First-principles data

## orthorhombic Co2Ni2PdSi10 (Imm2, orthorhombic)
GGA-PBEsol results
cell volume V: 397.8 Å³
number of atoms in the cell: 30
volume per atom: 13.26 Å³

## monoclinic Pt4RhCu5 (C2/m, monoclinic)
BEEF-vdW results
volume of the conventional unit cell: 281.5 Å³
number of atoms in the cell: 20
volume per atom: 14.08 Å³

## trigonal ThW2O8 (P-3m1, trigonal)
rev-vdW-DF2 results
unit-cell volume: 179.4 Å³
number of atoms in the cell: 11
volume per atom: 16.31 Å³

## tetragonal ZrNi2Si2 (I4/mmm, tetragonal)
r²SCAN+rVV10 results
volume of the unit cell: 134.7 Å³
number of formula units Z: 2

## orthorhombic ordered Li2Mg2PtAuIn1.5Al0.5 (Cmm2, orthorhombic)
r2SCAN meta-GGA results
cell volume (32 atoms): 538.2 Å³

## Ba3Ca2Ag3 (Cmcm)
r2SCAN meta-GGA results
unit-cell volume: 1198 Å³
number of formula units Z: 4

## spinel ZnGa2O4 (Fd-3m)
GGA-PBEsol results
unit cell volume: 582.7 Å³
number of atoms in the cell: 56
volume per atom: 10.40 Å³

## monoclinic ZnSnSSe (Cm, monoclinic)
GGA-PBEsol results
unit cell volume (Z = 4): 416.1 Å³